Simulation summary

Mn6S4SeTe in Cm | HSE06 hybrid DFT (remark: not the ground state) | cell volume: 599.2 Å³ | number of atoms in the cell: 24 | volume per atom: 24.97 Å³
Zr$_2$VCo$_2$Cu in P-1, triclinic | r2SCAN meta-GGA | volume of the conventional unit cell (6 atoms): 86.90 Å³ | volume per atom: 14.48 Å³